{"formula": "CaZrTi2O7", "sg": "P-1", "xc": "DFT (r2SCAN)", "electron polaron level below the CBM [eV]": 1.34, "E_ST (electron) [eV]": 0.58, "small electron polaron binding energy on a metal or metalloid site [eV]": 0.58}
{"formula": "yttrium hafnate pyrochlore", "xc": "DFT (r2SCAN)", "electron polaron level below the CBM [eV]": 2.34, "E_ST (electron) [eV]": 0.77}